Calculations on I4/mcm pentavanadium trisilicide (110) deposited on F4̄3m silicon carbide (100) with r2SCAN+rVV10 yield a shortest interatomic distance across the interface of 1.80 Å. Calculations on Fd3̄m LiZn (100) deposited on Pbca palladium diselenide (001) with r2SCAN+rVV10 yield a shortest interatomic distance across the interface of 2.38 Å and an interfacial dipole shift of -1.55 eV. With r2SCAN+rVV10, we obtain for Pm-3m Ti3AlC(100) on Pnma Ca2Ge(100) a shortest interatomic distance across the interface of 2.41 Å and an interfacial dipole shift of 2.40 eV. With r2SCAN+rVV10, we obtain for P6/mmm NbAu₂ (101̄0) deposited on P1̄ HZO (110) [baddeleyite (110)] a shortest interatomic distance across the interface of 2.07 Å and an interfacial dipole shift of 1.13 eV. Calculations on P6₃/mmc technetium (0001) deposited on Cmc2₁ Zn₂PN₃ (100) with r2SCAN+rVV10 yield a shortest interatomic distance across the interface of 2.23 Å and an interfacial dipole shift of 0.706 eV. With r2SCAN+rVV10, we obtain for Pm3̄m ruthenium aluminide (110) deposited on Fm3̄m calcium fluoride (111) a shortest interatomic distance across the interface of 1.97 Å and an interfacial dipole shift of 1.07 eV. With r2SCAN+rVV10, we obtain for Fm3̄m barium fluoride (110) deposited on Pn3̄m cuprous oxide (110) a shortest interatomic distance across the interface of 2.08 Å. With r2SCAN+rVV10, we obtain for I4̄2d silica (110) deposited on R3̄m GST124 (0001) a shortest interatomic distance across the interface of 2.41 Å and an interfacial dipole shift of 0.90 eV. With r2SCAN+rVV10, we obtain for P6/mmm LaGa₂ (101̄2) deposited on Fm3̄m thorium dioxide (110), lattice match 2 a shortest interatomic distance across the interface of 2.31 Å and an interfacial dipole shift of 1.25 eV. Calculations on P6₃mc indium nitride (0001)B deposited on R3̄m gallium germanium telluride (0001), lattice match 2 with r2SCAN+rVV10 yield a shortest interatomic distance across the interface of 2.10 Å. With r2SCAN+rVV10, we obtain for P-43m Cu3TaSe4(100) on I-4 Cu2ZnSnS4(001) a shortest interatomic distance across the interface of 2.27 Å. With r2SCAN+rVV10, we obtain for P63/mmc Nb2AlC(0001) on Cmc21 SrBi2Ta2O9(110) a shortest interatomic distance across the interface of 2.07 Å and an interfacial dipole shift of 1.01 eV. Calculations on P4₂/mnm iridium oxide (101) deposited on Ibam silicon diselenide (110) with r2SCAN+rVV10 yield a shortest interatomic distance across the interface of 1.65 Å and an interfacial dipole shift of 0.38 eV. With r2SCAN+rVV10, we obtain for P4/nmm indium bismuthide (001) deposited on Pna2₁ zinc silicon nitride (100) a shortest interatomic distance across the interface of 2.37 Å and an interfacial dipole shift of -0.58 eV. Calculations on P41212 SiO2(100) on Fm-3m BaSe(100) with r2SCAN+rVV10 yield a shortest interatomic distance across the interface of 2.21 Å. Calculations on Fm3̄m gold (111) deposited on R3̄m KLaO₂ (0001) with r2SCAN+rVV10 yield a shortest interatomic distance across the interface of 3.37 Å and an interfacial dipole shift of 3.58 eV. With r2SCAN+rVV10, we obtain for I4̄ trinickel phosphide (110) deposited on F4̄3m aluminum antimonide (110) a shortest interatomic distance across the interface of 2.35 Å and an interfacial dipole shift of 0.43 eV. With r2SCAN+rVV10, we obtain for Fm3̄m erbium arsenide (100) deposited on R3̄m calcium cyanamide (011̄2) a shortest interatomic distance across the interface of 2.35 Å and an interfacial dipole shift of 1.38 eV. Calculations on Pnma NiGe(001) on I-42m Zr3GeO8(001) with r2SCAN+rVV10 yield a shortest interatomic distance across the interface of 1.90 Å and an interfacial dipole shift of -0.05 eV. Calculations on Pm-3m ScF3(100) on F-43m InP(100), fit 2 with r2SCAN+rVV10 yield a shortest interatomic distance across the interface of 2.18 Å. With r2SCAN+rVV10, we obtain for Im3̄m sodium (110) deposited on P2/c Lu₂WO₆ (001) a shortest interatomic distance across the interface of 2.25 Å and an interfacial dipole shift of -0.873 eV. With r2SCAN+rVV10, we obtain for P4̄m2 AlGaAs₂ (001) [zincblende (100)] deposited on Cmc2₁ strontium bismuth tantalate (100) a shortest interatomic distance across the interface of 1.88 Å. Calculations on Fm-3m Ag(111) on I4/mmm Sr4P2O(001) with r2SCAN+rVV10 yield a shortest interatomic distance across the interface of 2.57 Å and an interfacial dipole shift of 2.17 eV. Calculations on R-3m PtCoO2(0001) on I41/amd ThCl4(100) with r2SCAN+rVV10 yield a shortest interatomic distance across the interface of 2.30 Å and an interfacial dipole shift of 0.62 eV.